{"formula": "BBaF5", "sg": "Pmn21, no. 31", "xc": "PBEsol", "cell volume V (Z = 2) [Å³]": 189.1, "volume per atom [Å³]": 13.51}
{"formula": "Ba2CaV2Si4O14", "sg": "P1", "xc": "r2SCAN+U", "unit cell volume [Å³]": 316.2, "number of formula units Z": 1, "volume per atom [Å³]": 13.75}
{"formula": "RbSb", "sg": "P212121, no. 19", "xc": "r2SCAN+D3", "volume of the conventional unit cell (Z = 8) [Å³]": 669.9, "volume per atom [Å³]": 41.87}
{"formula": "AlB2LuO6", "sg": "R-3, no. 148", "xc": "PBEsol", "volume of the conventional unit cell (hexagonal axes, Z = 3) [Å³]": 284.6, "volume per atom [Å³]": 9.486}
{"formula": "Ca2O6SnTe", "sg": "C2/m, no. 12", "xc": "SevenNet-l3i5 (machine-learned potential)", "volume of the conventional unit cell (20 atoms) [Å³]": 274.6}
{"formula": "KSSeY", "sg": "R3m, no. 160", "xc": "PBEsol", "unit cell volume (hexagonal axes, Z = 3) [Å³]": 318.7, "volume per atom [Å³]": 26.56}
{"formula": "Ag2NiY3", "sg": "C2/m, no. 12", "xc": "MACE-MPA-0 (machine-learned potential)", "cell volume V [Å³]": 274.1, "number of formula units Z": 2}
{"formula": "B2K2NiS5", "sg": "P2/c, no. 13", "xc": "r2SCAN", "unit cell volume (20 atoms) [Å³]": 509.0, "volume per atom [Å³]": 25.45}
{"formula": "Al3As2Ga3N4", "sg": "P3m1, no. 156", "xc": "r2SCAN", "unit cell volume [Å³]": 169.8, "number of formula units Z": 1}
{"formula": "TaSn2Se6", "sg": "P-3m1", "xc": "PBE+D3(BJ)", "unit cell volume (Z = 1) [Å³]": 216.1}
{"formula": "AsLaTe", "sg": "Pnma, no. 62", "xc": "r2SCAN", "volume of the unit cell [Å³]": 346.5, "number of atoms in the cell": 12}
{"formula": "Ge2SiC", "sg": "Pmm2", "xc": "r2SCAN", "volume of the conventional unit cell (Z = 1) [Å³]": 63.66, "volume per atom [Å³]": 15.91}
{"formula": "scheelite F4LiY", "xc": "r2SCAN", "conventional cell volume [Å³]": 285.6, "number of formula units Z": 4}
{"formula": "Al6O12W", "sg": "R-3, no. 148", "xc": "PET-OMat-S+D3(BJ) (machine-learned potential)", "conventional cell volume (hexagonal axes, 57 atoms) [Å³]": 524.5}
{"formula": "AsSe3Tl3", "sg": "R3m, no. 160", "xc": "r2SCAN", "volume of the unit cell (hexagonal axes) [Å³]": 632.1, "number of formula units Z": 3, "volume per atom [Å³]": 30.10}
{"formula": "CdO7S2", "sg": "P21/c, no. 14", "xc": "r2SCANh", "conventional cell volume [Å³]": 560.8, "number of formula units Z": 4, "volume per atom [Å³]": 14.02}
{"formula": "CoMo2", "sg": "I4/mcm, no. 140", "xc": "r2SCAN", "unit cell volume [Å³]": 166.8, "number of atoms in the cell": 12}
{"formula": "MgPd6Y", "sg": "P4/mmm, no. 123", "xc": "r2SCAN", "cell volume V [Å³]": 129.8, "number of atoms in the cell": 8}
{"formula": "Fe2Ge", "sg": "Pbcm, no. 57", "xc": "r2SCAN", "cell volume [Å³]": 152.2, "number of atoms in the cell": 12, "volume per atom [Å³]": 12.68}
{"formula": "Ta2W3S5Se5", "sg": "Cm", "xc": "PBE+D3(BJ)", "unit cell volume (30 atoms) [Å³]": 574.0}
{"formula": "BClMg2N2", "sg": "C2/c, no. 15", "xc": "PET-MAD-S 1.6 (machine-learned potential)", "unit-cell volume (Z = 4) [Å³]": 356.9, "volume per atom [Å³]": 14.87}
{"formula": "CaMgO2", "sg": "P4/nmm, no. 129", "xc": "LDA", "volume of the unit cell [Å³]": 98.02, "number of formula units Z": 2}
{"formula": "NSc4Se3", "sg": "Pm-3m, no. 221", "xc": "PET-OMAD-S (machine-learned potential)", "conventional cell volume [Å³]": 141.0, "number of atoms in the cell": 8}
{"formula": "O3SrTi", "sg": "I4/m, no. 87", "xc": "PET-OMAD-S (machine-learned potential)", "unit cell volume [Å³]": 558.2, "number of atoms in the cell": 40, "volume per atom [Å³]": 13.96}
{"formula": "AuBiCa", "sg": "P63mc, no. 186", "xc": "r2SCAN", "conventional cell volume [Å³]": 157.6, "number of formula units Z": 2}
{"formula": "L21 Ag2InTm", "xc": "r2SCAN", "cell volume V (Z = 4) [Å³]": 335.8}
{"formula": "Fe3Co2Pt", "sg": "P-3m1", "xc": "EAM (force field)", "unit cell volume (6 atoms) [Å³]": 68.83}
{"formula": "CoPt2Ni", "sg": "P3m1", "xc": "PET-OMat-S (machine-learned potential)", "unit cell volume [Å³]": 54.38, "number of atoms in the cell": 4, "volume per atom [Å³]": 13.60}
{"formula": "Os2Ir", "sg": "C2/m", "xc": "PET-OMat-S (machine-learned potential)", "unit cell volume (12 atoms) [Å³]": 173.2}
{"formula": "ordered Rb1.5Li0.5O", "sg": "Pn-3m, no. 224", "xc": "r2SCAN", "unit-cell volume [Å³]": 274.1, "number of atoms in the cell": 12}
{"formula": "Cs2CaZn2S4", "sg": "C2/m", "xc": "PBEsol", "unit-cell volume [Å³]": 461.1, "number of atoms in the cell": 18}
{"formula": "AlNbO6Sn", "sg": "P42nm, no. 102", "xc": "SCAN", "volume of the unit cell [Å³]": 194.6, "number of formula units Z": 2}